Simulation summary

trigonal CoPtNiSi₆ [P3m1, #156] was studied in vdW-DF-cx, where its density of states within about 0.2 eV of the Fermi level equals 0.188 states/eV per atom.

cubic TiAl₇ [Fm3̄m, #225] (-1% isotropic strain within the (001) plane) was studied in hybrid DFT (HSE06), where its density of states within about 0.2 eV of the Fermi level equals 0.540 states/eV per atom, its energy relative to the unstrained cell equals 0.535 meV/atom and its mean in-plane stress, positive in tension equals -1.023 GPa.

an orthorhombic In₂AlSb₃(1 0 0) slab [Cmc2₁, #36] (d_slab = 8.9 Å) was studied in MS0, where its density of states within about 0.2 eV of the Fermi level equals 0.395 states/eV per atom.

rhombohedral V₂Ru₃Ir₃ [R3̄m, #166] (+5.4% shear, axes [0001] and [112̄0]) was studied in SOGGA, where its density of states within about 0.2 eV of the Fermi level equals 0.753 states/eV per atom, its energy relative to the unstrained cell equals 21.05 meV/atom and its shear stress equals 9.358 GPa.

a tetragonal FeCo₂Pt₃Ni₂(1 1 0) slab [P4mm, #99] (d_slab = 5.7 Å) was studied in DFT (PBEsol), where its density of states within about 0.2 eV of the Fermi level equals 1.466 states/eV per atom, its spin polarisation near the Fermi level equals -48.98 % and its largest spin moment on one atom equals 3.008 μB.

Within HSE12s, orthorhombic In₂S [Cmcm, #63] is found to have a density of states within about 0.2 eV of the Fermi level of 0.164 states/eV per atom.

Within WC, the (100) surface of CaPd4Bi2 [P42/mnm] (4.0 Å film) is found to have a density of states within about 0.2 eV of the Fermi level of 0.864 states/eV per atom.

a rhombohedral Mg₄Pt₃(0001) slab [R3̄m, #166] (d_slab = 21.2 Å) was studied in hybrid DFT (HSE06) (remark: doubtful), where its density of states within about 0.2 eV of the Fermi level equals 0.298 states/eV per atom.

trigonal TiCo₂IrSi₅ [P3m1, #156] was studied in DFT (PBEsol), where its density of states within about 0.2 eV of the Fermi level equals 0.541 states/eV per atom.

Within DFT (PBEsol), CaLaAuCd [F-43m] (on the lattice of CaLaAuZn) is found to have a density of states within about 0.2 eV of the Fermi level of 0.663 states/eV per atom, a mean Fermi velocity of 4.312 10⁵ m/s, a shear modulus (Hill average) of 24.22 GPa, a Young's modulus (Hill average) of 65.54 GPa, an elastic constant C11 of 95.91 GPa and an elastic constant C12 of 63.56 GPa.

monoclinic SrAu₂Sn₂ [P2₁/m, #11] was studied in HSEsol (remark: doubtful), where its density of states within about 0.2 eV of the Fermi level equals 0.386 states/eV per atom.

Within HSE12, IrCo5Ag2 [Amm2] is found to have a density of states within about 0.2 eV of the Fermi level of 0.239 states/eV per atom, a spin polarisation near the Fermi level of -22.55 % and a largest spin moment on one atom of 2.392 μB.

Within HISS+SOC, orthorhombic V₅Ru [Cmmm, #65] (+0.75% isotropic strain within the (100) plane) is found to have a density of states within about 0.2 eV of the Fermi level of 0.592 states/eV per atom, an energy relative to the unstrained cell of 1.239 meV/atom and a mean in-plane stress, positive in tension of 1.942 GPa.

Within DFT (PBEsol), monoclinic Zr₂Co₂NiPd [C2/m, #12] is found to have a density of states within about 0.2 eV of the Fermi level of 1.151 states/eV per atom, a shear modulus (Hill average) of 89.46 GPa, a Young's modulus (Hill average) of 232.8 GPa, a Poisson's ratio (Hill average) of 0.301, a longitudinal speed of sound in a polycrystal of 5.876 km/s and a transverse speed of sound in a polycrystal of 3.136 km/s.

Within hybrid DFT (HSE06), MgLu2Zn [Fm-3m] is found to have a density of states within about 0.2 eV of the Fermi level of 0.638 states/eV per atom, a mean Fermi velocity of 4.405 10⁵ m/s, a shear modulus (Hill average) of 34.61 GPa, a Young's modulus (Hill average) of 85.49 GPa, an elastic constant C11 of 78.16 GPa and an elastic constant C12 of 41.60 GPa.

Within DFT (r2SCAN), monoclinic CoNi₅ [P2/m, #10] is found to have a density of states within about 0.2 eV of the Fermi level of 1.046 states/eV per atom, a spin polarisation near the Fermi level of -74.96 % and a largest spin moment on one atom of 1.919 μB.

Within DFT (PBEsol), tetragonal Nb₂Pt [I4/mcm, #140] (+1.6% isotropic strain within the (001) plane) is found to have a density of states within about 0.2 eV of the Fermi level of 0.948 states/eV per atom, an energy relative to the unstrained cell of 12.01 meV/atom and a mean in-plane stress, positive in tension of 6.837 GPa.

Within DFT (PBEsol), orthorhombic Ti₃Mo [Imma, #74] (remark: doubtful: the average over energy may be far from the value at the Fermi level itself, and can even change the other way) is found to have a density of states within about 0.2 eV of the Fermi level of 1.425 states/eV per atom.

Within r²SCAN+rVV10, monoclinic HfSn₂Te₆ [C2/m, #12] (uniaxial [001] strain of -1.5%) (remark: doubtful) is found to have a density of states within about 0.2 eV of the Fermi level of 0.435 states/eV per atom.

Within r²SCAN-L, Ta4Nb3W [P4/mmm] (+1.6% uniaxial strain along [100]) is found to have a density of states within about 0.2 eV of the Fermi level of 1.299 states/eV per atom.

Within vdW-DF-cx, cubic VMo₃ [Fm3̄m, #225] is found to have a density of states within about 0.2 eV of the Fermi level of 0.548 states/eV per atom and a mean Fermi velocity of 6.427 10⁵ m/s.

Within hybrid DFT (HSE06), tetragonal YIrSi₃ [I4mm, #107] is found to have a density of states within about 0.2 eV of the Fermi level of 0.207 states/eV per atom.

hexagonal NbRu₃ [P6₃/mmc, #194] (in the VRu₃ lattice) was studied in DFT (r2SCAN), where its density of states within about 0.2 eV of the Fermi level equals 1.153 states/eV per atom.

Within hybrid DFT (HSE06), Ta2TiSiC4 [P3m1] is found to have a density of states within about 0.2 eV of the Fermi level of 0.398 states/eV per atom.